DFT results

## ordered In0.25Al0.75N (No. 6)
the study of doping limits (r2SCAN, against HSE06's band edges) results
EF − EV at the p-type doping limit: -0.30 eV
n-type doping limit below the conduction band minimum: -0.41 eV
higher of the two doping limits, each measured into the gap from its band edge: -0.30 eV

## RbScS2 (R-3m)
the study of doping limits (r2SCAN+rVV10, against HSE06's band edges) results
EF − EV at the p-type doping limit: -0.37 eV
n-type doping limit below the conduction band minimum: -0.63 eV